Computed values

Within HSE06 + spin-orbit coupling, rock-salt ScN [Fm-3m] is found to have a Seebeck coefficient at zero doping and T = 600 K of -235 μV K⁻¹ and a Seebeck coefficient at zero doping and T = 900 K of -161 μV K⁻¹.

Within r2SCAN with HSE06 band edges, ZnO(101̄0) covered by Ta₂Co (remark: this method failed its lab check) is found to have a Schottky barrier to the conduction band of -0.51 eV and a Schottky barrier to the valence band of 3.01 eV.